First-principles data

We ran PBEsol on NbCo2Ge [Fm-3m, no. 225] and found that its total magnetic moment per atom is 0.4 μB per atom.
When Y4Ga2Sn5 [P2/m, no. 10] is calculated with r2SCAN, the ħω_p is 3.41 eV, the root-mean-square Fermi velocity is 6.64 ×10⁵ m/s, the figure of merit ρ0λ is 30.5 ×10⁻¹⁶ Ω m², the lowest plasma frequency ωp is 2.57 eV, the ωp,max is 4.27 eV and the figure of merit ρλ along the optimal transport axis is 21.7 ×10⁻¹⁶ Ω m².